1. TiNiSi (F-43m, #216): revPBE volume of the unit cell (12 atoms) 176.1 Å³
2. Hg5Se2Te3 (R3m): Hartree-Fock volume of the unit cell (hexagonal axes) 1057 Å³, number of formula units Z 3